When Ti₅B₂C₄ (No. 166) is calculated with DFT-PBE, the volume of the conventional unit cell (hexagonal axes, Z = 3) is 321.8 Å³ and the volume per atom is 9.750 Å³.

We ran MACE-MPA-0 (machine-learned potential) on Li₇Nb₁₂S₂₄ (No. 2) and found that its unit cell volume is 771.0 Å³, its number of atoms in the cell is 43 and its volume per atom is 17.93 Å³.

When Sr₃ScInSb₄ (No. 31) is calculated with DFT (r2SCAN), the volume of the unit cell is 629.3 Å³ and the number of atoms in the cell is 18.

When TlLu₂SCl₅ (No. 2) is calculated with DFT-PBE, the unit cell volume (Z = 2) is 536.9 Å³.